1. GaAlO3 in Pna21, #33: r²SCAN largest longitudinal e 0.61 C/m², largest longitudinal d 3.1 pC/N, largest shear d 6.3 pC/N, size of hydrostatic d 0.9 pC/N, largest longitudinal g 25.8 mV m/N, largest thickness coupling k2 1.0 %